| Formula | Symmetry | Theory | B<sub>0</sub> [GPa] |
|---|---|---|---|
| LaMn<sub>3</sub>Ti<sub>4</sub>O<sub>12</sub> | Im-3 | r2SCAN+U | 208 |